Calculated properties

DFT (r2SCAN) gives SrPt3Au9 (space group #12) a R at λ = 450 nm of 52 %, a R at λ = 550 nm of 55 %, a R at λ = 633 nm of 57 % and a R at λ = 650 nm of 57 %. DFT (r2SCAN) predicts that Mg(BF4)F(110) surface (space group #15) (terminated by half a layer of F, with B, half a layer of F and 2 F beneath, from the bulk band edges) has a surface ionisation energy of 10.9 eV. r²SCAN+rVV10 predicts that Y5SiS4 (space group #87) has a ΔHf of -2.1 eV per atom. DFT-PBEsol gives CuScGaTe4 (space group #16) a volume of 31 A^3/atom. DFT (r2SCAN) predicts that AlTaO4 (space group Pbcn) has a modulus of rigidity (G) of 143 GPa and a Young's modulus of elasticity of 363 GPa. DFT (r2SCAN) gives Zr5Sb3As (space group #193) a ΔHf of -0.9 eV per atom. DFT (r2SCAN) gives BaMnAgAs2 (space group #119) a site-projected magnetic moment of Mn of 4.04 Bohr magnetons and a site-projected magnetic moment of As of -0.13 Bohr magnetons. DFT (r2SCAN) gives ErGa2 (space group P6/mmm) a modulus of rigidity (G) of 62.3 GPa, a Young's modulus of elasticity of 150 GPa, a Poisson coefficient of 0.21, a crystallographic density Dx of 8.42 g/cm3, a hydrostatic bulk modulus of 81.9 GPa and a universal anisotropy index A^U of 0.18. DFT (r2SCAN) gives TiSn9O20 (space group #12) (T = 600 K) a phonon thermal conductivity (κph) of 11 W/(m K), a κ_lat without phonon-isotope scattering of 11 W/(m K), a lattice thermal conductivity of a polycrystal with 100 nm grains of 7.7 W/(m K), a lattice thermal diffusivity of 3.5 mm²/s, a CV of 3.19 MJ/(m³ K) and a heat-capacity-weighted anharmonic phonon linewidth as a percentage of frequency of 2.3. SCAN+rVV10 predicts that WTiV2C4 (space group #25) has a theoretical band-gap energy of 0.0 eV. DFT-PBEsol predicts that Mo3Rh (space group #223) has an incompressibility of 287 GPa. DFT (r2SCAN) predicts that Na3Cr2USe6 (space group #12) has a Fermi-level DOS projected onto Cr 3d orbitals (per eV per Cr atom) of 0.16, a Fermi-level DOS projected onto U 6d orbitals (per eV per U atom) of 0.025, a Fermi-level DOS projected onto U 5f orbitals (per eV per U atom) of 0.35 and a Fermi-level DOS projected onto Se 4p orbitals (per eV per Se atom) of 0.045.